We ran PBEsol on rhombohedral Cd5 S2 Se1 Te2 (112̄0) (R3m, no. 160) (4.3 Å thick film) and found that its surface energy per unit area is 0.24 J/m^2. When the (102) surface of CsAg3MgTe3 (Pmm2) is calculated with r²SCAN+rVV10, the surface energy per unit area is 0.34 J/m^2. We ran LDA on the (100) surface of stishovite (SiO₂) (6.3 Å thick film) (remark: doubtful: it includes the strain energy of another functional's geometry) and found that its surface energy per unit area is 1.80 J/m^2. Measurements on SiO2 (amorphous) find a mean surface energy of 0.259 J/m² (296 K, surface in air, HF solution calorimetry). We ran r²SCAN+rVV10 on hexagonal Ga1 Y1 Zn1 (0001) (P6₃/mmc, no. 194) and found that its surface energy per unit area is 1.57 J/m^2.